First-principles data

We ran PBEsol+DMFT on GaCo₂La (P6₃/mmc, no. 194) and found that its linear specific heat coefficient γ is 20.668 mJ/(mol K²).

When GeNbS₃ (Pnma, no. 62) is calculated with r²SCAN+rVV10, the energy above hull (E_hull) is 103 meV atom⁻¹, the crystal binding energy relative to isolated atoms is 4.79 eV per atom, the density of states at the Fermi energy is 0.40 per eV per atom, the unenhanced Sommerfeld coefficient γ is 4.65 mJ/(mol K²) and the density is 3.92 g/cm^3.

When Zn₅AgLa₂ (Cmcm, no. 63) is calculated with DFT-r2SCAN, the energy above hull (E_hull) is 20 meV atom⁻¹, the crystal binding energy relative to isolated atoms is 2.61 eV per atom, the density of states at the Fermi energy is 0.70 per eV per atom, the unenhanced Sommerfeld coefficient γ is 13.20 mJ/(mol K²) and the density is 7.05 g/cm^3.

We ran DFT-r2SCAN on Ga₁₂AuCa₂ (P4/mmm, no. 123) and found that its energy above hull (E_hull) is 12 meV atom⁻¹, its crystal binding energy relative to isolated atoms is 3.10 eV per atom, its density of states at the Fermi energy is 0.17 per eV per atom, its unenhanced Sommerfeld coefficient γ is 6.1 mJ/(mol K²), its density is 6.28 g/cm^3 and its ΔH_f (incl. SOC) is -0.327 eV per atom.

When SiTeS (I2₁2₁2₁, no. 24) is calculated with DFT-PBEsol, the mean coefficient of linear thermal expansion at T = 300 K is 10.92 10⁻⁶/K, the Grüneisen constant γ at 300 K is 0.489, the C_P(T = 300 K) is 66.06 J/(mol K) and the entropy at 298.15 K is 97.80 J/(mol K).

When Ga₂Pd₂Sr (I4/mmm, no. 139) is calculated with DFT-r2SCAN, the energy above hull (E_hull) is 86 meV atom⁻¹, the crystal binding energy relative to isolated atoms is 3.82 eV per atom, the density of states at the Fermi energy is 0.47 per eV per atom, the unenhanced Sommerfeld coefficient γ is 5.50 mJ/(mol K²) and the density is 7.21 g/cm^3.

We ran PBEsol+DMFT on Al₃Ir₂Mn (P4/mmm, no. 123) (under biaxial strain of -1.2% in the (110) plane) and found that its linear specific heat coefficient γ is 36.588 mJ/(mol K²).

We ran DFT-r2SCAN on Nb4Zn5 (I4/mmm) and found that its energy above hull (E_hull) is 112 meV atom⁻¹, its crystal binding energy relative to isolated atoms is 3.77 eV per atom, its density of states at the Fermi energy is 0.78 per eV per atom, its unenhanced Sommerfeld coefficient γ is 16.56 mJ/(mol K²) and its density is 8.04 g/cm^3.

When Ti₃C₂N (I4/mmm, no. 139) is calculated with PET-OMAD-S (machine-learned potential), the lowest Γ-point phonon frequency excluding acoustic modes (imaginary reported as negative) is 234.3 cm⁻¹, the mean coefficient of linear thermal expansion at T = 300 K is 4.944 10⁻⁶/K, the Grüneisen constant γ at 300 K is 1.297, the C_P(T = 300 K) is 105.12 J/(mol K) and the entropy at 298.15 K is 81.12 J/(mol K).

We ran PBEsol+DMFT on Ru₂SrSiAs (I4mm, no. 107) and found that its linear specific heat coefficient γ is 6.050 mJ/(mol K²).

We ran DFT-r2SCAN on Ga₂Fe₃Mn (C2/c, no. 15) and found that its energy above hull (E_hull) is 76 meV atom⁻¹, its crystal binding energy relative to isolated atoms is 3.90 eV per atom, its density of states at the Fermi energy is 0.38 per eV per atom, its unenhanced Sommerfeld coefficient γ is 5.40 mJ/(mol K²) and its density is 7.97 g/cm^3.

When PtCoSe₄ (P2/m, no. 10) is calculated with r²SCAN+rVV10, the energy above hull (E_hull) is 23 meV atom⁻¹, the crystal binding energy relative to isolated atoms is 4.03 eV per atom, the density of states at the Fermi energy is 0.24 per eV per atom, the unenhanced Sommerfeld coefficient γ is 3.42 mJ/(mol K²), the density is 8.29 g/cm^3 and the ΔH_f (incl. SOC) is -0.377 eV per atom.

When Pd₂La₂GeSb (P6̄m2, no. 187) is calculated with DFT-r2SCAN, the energy above hull (E_hull) is 24 meV atom⁻¹, the crystal binding energy relative to isolated atoms is 4.87 eV per atom, the density of states at the Fermi energy is 0.48 per eV per atom, the unenhanced Sommerfeld coefficient γ is 6.78 mJ/(mol K²), the density is 7.73 g/cm^3 and the ΔH_f (incl. SOC) is -1.119 eV per atom.

When AlAgMgSc (F4̄3m, no. 216) is calculated with DFT-r2SCAN, the energy above hull (E_hull) is 64 meV atom⁻¹, the crystal binding energy relative to isolated atoms is 3.33 eV per atom, the density of states at the Fermi energy is 0.35 per eV per atom, the unenhanced Sommerfeld coefficient γ is 3.32 mJ/(mol K²) and the density is 4.48 g/cm^3.

When Hg₃PdCs (Pm3̄m, no. 221) is calculated with DFT-r2SCAN, the energy above hull (E_hull) is 0.0 meV atom⁻¹, the crystal binding energy relative to isolated atoms is 1.55 eV per atom, the density of states at the Fermi energy is 0.36 per eV per atom, the unenhanced Sommerfeld coefficient γ is 4.20 mJ/(mol K²), the density is 8.94 g/cm^3 and the ΔH_f (incl. SOC) is -0.334 eV per atom.

When HfZr2CoCu2Al3 (Amm2) is calculated with DFT-r2SCAN, the energy above hull (E_hull) is 4 meV atom⁻¹, the crystal binding energy relative to isolated atoms is 5.06 eV per atom, the density of states at the Fermi energy is 0.69 per eV per atom, the unenhanced Sommerfeld coefficient γ is 14.58 mJ/(mol K²), the density is 7.20 g/cm^3 and the ΔH_f (incl. SOC) is -0.498 eV per atom.

When RuNi3Cu4 (Cmm2) is calculated with PBEsol+DMFT, the linear specific heat coefficient γ is 48.176 mJ/(mol K²).

We ran DFT-r2SCAN on Ca2InGa (P4/mmm) and found that its energy above hull (E_hull) is 49 meV atom⁻¹, its crystal binding energy relative to isolated atoms is 2.86 eV per atom, its density of states at the Fermi energy is 0.45 per eV per atom, its unenhanced Sommerfeld coefficient γ is 4.28 mJ/(mol K²) and its density is 4.16 g/cm^3.

When InCoZrMg (P4₂/mmc, no. 131) is calculated with PBEsol+DMFT, the linear specific heat coefficient γ is 10.160 mJ/(mol K²).

When Rh₅Mn₃ (Amm2, no. 38) is calculated with DFT-r2SCAN, the energy above hull (E_hull) is 40 meV atom⁻¹, the crystal binding energy relative to isolated atoms is 4.89 eV per atom, the density of states at the Fermi energy is 1.16 per eV per atom, the unenhanced Sommerfeld coefficient γ is 21.84 mJ/(mol K²) and the density is 10.24 g/cm^3.

When BiLaSbO₆ (P2₁/c, no. 14) is calculated with PET-MAD, harmonic, on a structure that the potential relaxed and DFT didn't, the upper-to-lower edge frequency ratio of the lowest phonon band gap (machine-learning potential, 1 if no gap) is 1.01, the E_ZP (ML potential) is 60.8 meV atom⁻¹ and the vibrational contribution to the entropy at T = 298 K (ML potential) is 198.9 J/(mol K).

We ran DFT-r2SCAN on Ni₄Zr₃Ge₄ (Immm, no. 71) and found that its energy above hull (E_hull) is 0.0 meV atom⁻¹, its crystal binding energy relative to isolated atoms is 5.41 eV per atom, its density of states at the Fermi energy is 0.28 per eV per atom, its unenhanced Sommerfeld coefficient γ is 7.4 mJ/(mol K²) and its density is 8.06 g/cm^3.

We ran DFT-r2SCAN on Pd₉Sc₂Y (P4/mmm, no. 123) and found that its energy above hull (E_hull) is 4 meV atom⁻¹, its crystal binding energy relative to isolated atoms is 4.96 eV per atom, its density of states at the Fermi energy is 0.52 per eV per atom, its unenhanced Sommerfeld coefficient γ is 14.9 mJ/(mol K²) and its density is 9.72 g/cm^3.

We ran r²SCAN+rVV10 on Ba₄Se₂BrCl (P2/m, no. 10) and found that its energy above hull (E_hull) is 31 meV atom⁻¹, its crystal binding energy relative to isolated atoms is 4.37 eV per atom, its density of states at the Fermi energy is 0.43 per eV per atom, its unenhanced Sommerfeld coefficient γ is 8.08 mJ/(mol K²) and its density is 4.96 g/cm^3.